First-principles data

With r2SCAN+D3(BJ), we obtain for PdSnTe4 (C2/m) a unit cell volume of 341.5 Å³, a number of formula units Z of 2 and a volume per atom of 28.46 Å³. Calculations on CdZnS2 (P3m1) with PBE yield a unit cell volume of 91.89 Å³ and a number of atoms in the cell of 4. Calculations on Cs3InH6 (Fm-3m) with r2SCAN yield a unit cell volume of 872.8 Å³ and a number of formula units Z of 4. Calculations on Zr3TaCN3 (Amm2) with PBEsol yield a unit cell volume of 186.2 Å³, a number of formula units Z of 2 and a volume per atom of 11.63 Å³. With PET-MAD-S 1.6 (machine-learned potential), we obtain for double perovskite cesium silver indium bromide a unit cell volume (Z = 4) of 1350 Å³. Calculations on Sn2ZrGe3Se12 (P1) with MACE-MPA-0 (machine-learned potential) yield a unit cell volume of 548.5 Å³, a number of atoms in the cell of 18 and a volume per atom of 30.47 Å³. Calculations on Ti4AuSiN2 (P-6m2) with PBEsol yield a unit cell volume of 100.3 Å³ and a number of atoms in the cell of 8. Calculations on RbAlAsH (P63mc) with LDA yield a unit cell volume (Z = 2) of 176.8 Å³.